Simulation summary

Compound	Space group	System	Theory	Calculated lowest direct bandgap [eV]	experimental value
Ga2HgSe4	I-4, #82	on the lattice of HgGa2S4	PBE0@PBE	2.641	unstrained Ga2HgSe4 (thiogallate, I-4): smallest direct gap 1.95 eV (300 K, optical)
Cu2HgS4Si	Pc, #7	-	r2SCAN meta-GGA	0.997	-